Calculations on Ba$_2$LaCoO$_6$ (Fm-3m) (under biaxial strain of +2% in the (001) plane, other dimensions fixed) with GAM yield a maximum local spin moment of 1.585 μB. With TASK, we obtain for Cu2FeI4 (I-42m) a maximum local spin moment of 3.487 μB. With HSE06, we obtain for MoPt$_2$S$_6$ (C2/m) (at the lattice parameters of MoPt$_2$Se$_6$) a maximum local spin moment of 1.788 μB.